Computed values

Compound & Symmetry & Case & Functional & Remark & Result \\
\hline
vacancy-ordered double perovskite Cs2TeBr6 & Fm-3m & electrons & HSE06 with spin–orbit coupling & - & highest power factor normalised by the relaxation time at 300 K 11 ×10¹⁰ W/(m K² s); highest power factor normalised by the relaxation time at 600 K 26 ×10¹⁰ W/(m K² s); highest power factor normalised by the relaxation time at 900 K 34 ×10¹⁰ W/(m K² s) \\
Pr3ErO6 & R-3 & - & r²SCAN & 4f levels left out & calculated energy gap 4.49 eV \\